Simulation summary

Within DFT-r2SCAN, rhombohedral Ca3O5Si is found to have an E(VB) − E(VB−1) of 0.07 eV.
B10Ca2Ni [Pbam, #55] was studied in DFT-r2SCAN, where its number of electrons in occupied 3d states per Ni atom equals 8.6, its centroid of the occupied Ni 3d PDOS (EF = 0) equals -2.94 eV, its number of electrons in occupied 2p states per B atom equals 2.6 and its centroid of the occupied B 2p PDOS (EF = 0) equals -4.53 eV.
non-crystalline Te-Ge-In (27 at.% Ge and 19 at.% In, balance Te) was studied in DFT-r2SCAN (remark: a learned potential made the glass), where its εs equals 25.295.
C13H15Cl2NO [P2_1, #4] was studied in r2SCAN+rVV10, where its E(VB) − E(VB−1) equals 0.00 eV.
Within Tersoff (force field), GeSi [P-6m2, #187] ((0001) plane strained biaxially by +1%) is found to have an energy difference ΔE with respect to the unstrained lattice of 2.620 meV per atom and an average of the two in-plane principal stresses (tension taken as positive) of 1.944 GPa.
Within DFT-r2SCAN, NbO7Y3 [C222_1, #20] is found to have a conduction-band Fröhlich electron–phonon coupling constant of 3.29, an e⁻ polaron binding energy of 252 meV, a hole Fröhlich coupling constant of 3.86, a polaron binding energy for holes of 297 meV and a m_pol (holes) of 5.3 m0.
clinopyroxene ZnSiO3 [C2/c] was studied in DFT-r2SCAN, where its mh* (Fröhlich model) equals 3.2 m0 and its electron effective mass in the Fröhlich model equals 0.43 m0.
Within DFT-r2SCAN, HfTi2Ni3PdAs4 [Pm] is found to have a number of electrons in occupied 5d states per Hf atom of 3.2, a centroid of the occupied Hf 5d PDOS (EF = 0) of -3.33 eV, a number of electrons in occupied 3d states per Ti atom of 3.0, a centroid of the occupied Ti 3d PDOS (EF = 0) of -2.30 eV, a number of electrons in occupied 3d states per Ni atom of 8.9 and a centroid of the occupied Ni 3d PDOS (EF = 0) of -2.26 eV.
C9H13NO6 [P2_1, #4] was studied in r2SCAN+SOC, where its magnitude of the valence-band spin splitting equals 0.00 meV and its CB spin splitting equals 0.00 meV.
BiB2O4(OH) [P31] was studied in DFT-r2SCAN, where its shear modulus equals 51.4 GPa, its Young's modulus (Y) equals 132 GPa, its Poisson's ratio σ equals 0.28, its volumetric mass density equals 6.00 g cm⁻³, its inverse volume compressibility equals 99.8 GPa and its AU equals 0.33.
Within DFT-r2SCAN, B3Ca4NaO9 [Ama2, #40] is found to have an average Na Bader charge of 0.89 e, an average Ca Bader charge of 1.61 e, an average B Bader charge of 2.39 e and an average O Bader charge of -1.61 e.
LaO6PuRb2 [Fm-3m, #225] was studied in r2SCAN+U, where its maximum local spin magnetic moment μ_spin within a sphere equals 1.28 μ_B.
Na3ScSe6Tm2 [C2/m, #12] was studied in r2SCAN shifted to the HSE06 gap (remark: 4f levels left out), where its calculated onset–gap separation (E_onset − E_gap) equals 0.77 eV, its direct absorption onset at α = 10 μm⁻¹ equals 3.40 eV, its absorption coefficient at 589 nm from direct transitions equals 0.00 per μm and its ideal solar cell efficiency η (thickness L = 0.5 μm, direct absorption) equals 1.8 %.
Within DFT-r2SCAN, AlNi5Pt6 [C2/m, #12] is found to have a plasma frequency of 5.27 eV, a Fermi-surface rms average of vF of 4.45 ×10⁵ m/s, a bulk resistivity × electron mean free path of 10.0 ×10⁻¹⁶ Ω m², a smallest intraband plasma frequency of 4.86 eV, a Drude plasma energy (maximum over directions) of 5.50 eV and a ρ × λ (best axis) of 9.36 ×10⁻¹⁶ Ω m².
ScNiMg [P-62m] was studied in optPBE-vdW, where its DOS within ~0.2 eV of EF equals 0.919 states/eV per atom.
RuO2 on β-Ga2O3(100) was studied in r2SCAN with HSE06 band edges (remark: this method failed its lab check), where its Schottky barrier to the conduction band equals 1.38 eV and its Schottky barrier to the valence band equals 2.81 eV.
AgPdPt2Sc4 [R-3m, #166] was studied in DFT-r2SCAN, where its volume-specific absorption cross-section σ_abs/V of a small sphere in H₂O (400–700 nm) equals 29 μm²/μm³ and its volume-specific absorption cross-section σ_abs/V of a small sphere in H₂O (700–1350 nm) equals 7.6 μm²/μm³.
HfSnTi [P4/nmm, #129] was studied in DFT-r2SCAN, where its ΔEf equals -0.41 eV per atom.
Within DFT-HSE06, Cl8CuKPu2 [P-1, #2] is found to have a calculated band gap of 2.76 eV.
Ba8Bi4O24Zr3 [I4/mmm, #139] was studied in DFT-r2SCAN, where its ΔE_hull equals 0.0 meV per atom, its atomization energy per atom equals 5.42 eV per atom, its volumetric mass density equals 7.09 g cm⁻³ and its heat of formation with spin-orbit effects included equals -2.535 eV per atom.
AlBa3Sb3 [Cmce, #64] was studied in r2SCAN+rVV10 shifted to the HSE06 gap, where its calculated onset–gap separation (E_onset − E_gap) equals 0.22 eV, its direct absorption onset at α = 10 μm⁻¹ equals 1.75 eV, its absorption coefficient at 589 nm from direct transitions equals 18 per μm and its ideal solar cell efficiency η (thickness L = 0.5 μm, direct absorption) equals 25.6 %.
Within DFT-HSE06, AlFeKMg2O12Si3 [P1, #1] is found to have a calculated band gap of 2.98 eV.
Ge2LaRu [Pnma, #62] was studied in DFT-r2SCAN, where its maximum ρλ over the transport axes equals 60.6 ×10⁻¹⁶ Ω m².
Within DFT-r2SCAN, CoFe6Ir [Cmmm, #65] is found to have an EFG tensor eigenvalue Vzz for Co of -0.83 ×10²¹ V/m², an EFG asymmetry (Co) of 0.62, a magnitude of CQ(Co) of 8.46 MHz and a highest Co NQR frequency of 1.74 MHz.
Within DFT-r2SCAN, the (11-20) facet of CrCsTe2 [R-3m, #166] (6.2 Å thick film) is found to have a magnetization M of 0.75 μ_B/atom.
Within DFT-r2SCAN, AlPt2Y2 [C2/c, #15] is found to have a plasma frequency of 3.13 eV, a Fermi-surface rms average of vF of 3.42 ×10⁵ m/s, a bulk resistivity × electron mean free path of 18.8 ×10⁻¹⁶ Ω m², a smallest intraband plasma frequency of 2.51 eV, a Drude plasma energy (maximum over directions) of 3.72 eV and a ρ × λ (best axis) of 14.3 ×10⁻¹⁶ Ω m².
Measurements on Cl3Re (R-3m) find a formation enthalpy of -264 kJ/mol (298 K). Cl3Re [R-3m, #166] was studied in vdW-DF-cx, where its ΔEf equals -0.82 eV per atom.
Within r2SCAN+rVV10 with HSE06 band edges, a Ge-on-Si antisite (Ge_Si) in Ge2S4Si [P2_1/c, #14] is found to have a PL band width W(300 K) for hole capture by the -2 state of 0.44 eV.
Within DFT-HSE06, C17H12N2 [P-1, #2] is found to have a calculated band gap of 3.55 eV.
Within r2SCAN+U, CaV5O7 [P21/m] is found to have an average Bader volume of Ca of 10.7 Å³, an average Bader volume of V of 8.8 Å³ and an average Bader volume of O of 11.5 Å³.
Within DFT-r2SCAN, Cs3S3Sb [R3m, #160] is found to have a volumetric mass density of 3.836 g cm⁻³, a mean nearest-neighbour distance of 2.865 Å, an a-axis length of 11.38 Å, a unit-cell edge length c of 7.139 Å and an average of the 3 shortest interatomic distances from the Sb site of 2.425 Å.
Y3Ir2Pd [Cmmm] was studied in DFT-r2SCAN, where its mean atomic volume equals 20.4 Å³/atom.